{"compound": "CoO", "space_group": "R-3m", "system": "at a temperature of 300 K", "method": "r2SCAN+U", "frequency ω at which the normalized cumulative κL of 100 nm grains reaches 50% [cm⁻¹]": 157, "frequency ω at which the normalized cumulative κL of 100 nm grains reaches 90% [cm⁻¹]": 318}
{"compound": "K₂Cd₂OSe₂", "space_group": "C2/m", "system": "at a temperature of 300 K", "method": "r2SCAN+rVV10", "frequency ω at which the normalized cumulative κL of 100 nm grains reaches 50% [cm⁻¹]": 37, "frequency ω at which the normalized cumulative κL of 100 nm grains reaches 90% [cm⁻¹]": 122}
{"compound": "BiInS₃", "space_group": "Pnma", "system": "at a temperature of 300 K", "method": "r2SCAN+rVV10", "frequency ω at which the normalized cumulative κL of 100 nm grains reaches 50% [cm⁻¹]": 38, "frequency ω at which the normalized cumulative κL of 100 nm grains reaches 90% [cm⁻¹]": 146}
{"compound": "ordered Sr₀.₂₅Ca₀.₇₅Te", "space_group": "Cmmm", "system": "at a temperature of 600 K", "method": "r2SCAN+rVV10", "frequency ω at which the normalized cumulative κL of 100 nm grains reaches 50% [cm⁻¹]": 57, "frequency ω at which the normalized cumulative κL of 100 nm grains reaches 90% [cm⁻¹]": 97}
{"compound": "Cu₂Sc₂Ge₄O₁₃", "space_group": "P2₁/m", "system": "at a temperature of 600 K", "method": "r²SCAN", "frequency ω at which the normalized cumulative κL of 100 nm grains reaches 50% [cm⁻¹]": 67, "frequency ω at which the normalized cumulative κL of 100 nm grains reaches 90% [cm⁻¹]": 293}
{"compound": "MgBeS2", "space_group": "I-42d", "system": "at 600 K", "method": "r²SCAN", "frequency ω at which the normalized cumulative κL of 100 nm grains reaches 50% [cm⁻¹]": 108, "frequency ω at which the normalized cumulative κL of 100 nm grains reaches 90% [cm⁻¹]": 261}
{"compound": "ilmenite-type ZnMnO₃", "system": "at a temperature of 600 K", "method": "r2SCAN+U", "frequency ω at which the normalized cumulative κL of 100 nm grains reaches 50% [cm⁻¹]": 94, "frequency ω at which the normalized cumulative κL of 100 nm grains reaches 90% [cm⁻¹]": 284}
{"compound": "Lu₂O₃", "space_group": "R-3c", "system": "at a temperature of 300 K", "method": "r²SCAN", "frequency ω at which the normalized cumulative κL of 100 nm grains reaches 50% [cm⁻¹]": 78, "frequency ω at which the normalized cumulative κL of 100 nm grains reaches 90% [cm⁻¹]": 165}
{"compound": "Sr5Sn2P6", "space_group": "Pbam", "system": "at 300 K", "method": "r2SCAN+rVV10", "frequency ω at which the normalized cumulative κL of 100 nm grains reaches 50% [cm⁻¹]": 62, "frequency ω at which the normalized cumulative κL of 100 nm grains reaches 90% [cm⁻¹]": 129}
{"compound": "ordered Rb₀.₅Li₀.₅CeS₂", "space_group": "Cmcm", "system": "at a temperature of 600 K", "method": "r2SCAN+rVV10", "frequency ω at which the normalized cumulative κL of 100 nm grains reaches 50% [cm⁻¹]": 47, "frequency ω at which the normalized cumulative κL of 100 nm grains reaches 90% [cm⁻¹]": 126}
{"compound": "ZnO", "space_group": "P6₃mc", "system": "at a temperature of 300 K", "method": "r²SCAN", "frequency ω at which the normalized cumulative κL of 100 nm grains reaches 50% [cm⁻¹]": 105, "frequency ω at which the normalized cumulative κL of 100 nm grains reaches 90% [cm⁻¹]": 202}
{"compound": "Sr2ZnSbP", "space_group": "Cmc21", "system": "at 300 K", "method": "r2SCAN+rVV10", "frequency ω at which the normalized cumulative κL of 100 nm grains reaches 50% [cm⁻¹]": 54, "frequency ω at which the normalized cumulative κL of 100 nm grains reaches 90% [cm⁻¹]": 123}
{"compound": "BiScIrO₆", "space_group": "P-31c", "system": "at a temperature of 600 K", "method": "r²SCAN", "frequency ω at which the normalized cumulative κL of 100 nm grains reaches 50% [cm⁻¹]": 59, "frequency ω at which the normalized cumulative κL of 100 nm grains reaches 90% [cm⁻¹]": 434}
{"compound": "Ba₃B₆O₁₁(OH)₂", "space_group": "Pc", "system": "at a temperature of 600 K", "method": "r²SCAN", "frequency ω at which the normalized cumulative κL of 100 nm grains reaches 50% [cm⁻¹]": 102, "frequency ω at which the normalized cumulative κL of 100 nm grains reaches 90% [cm⁻¹]": 657}
{"compound": "Ge₂Se₃", "space_group": "R-3m", "system": "at a temperature of 600 K", "method": "r2SCAN+rVV10", "frequency ω at which the normalized cumulative κL of 100 nm grains reaches 50% [cm⁻¹]": 61, "frequency ω at which the normalized cumulative κL of 100 nm grains reaches 90% [cm⁻¹]": 118}
{"compound": "LaBi₃S₆", "space_group": "P2₁/m", "system": "at a temperature of 300 K", "method": "r2SCAN+rVV10", "frequency ω at which the normalized cumulative κL of 100 nm grains reaches 50% [cm⁻¹]": 43, "frequency ω at which the normalized cumulative κL of 100 nm grains reaches 90% [cm⁻¹]": 128}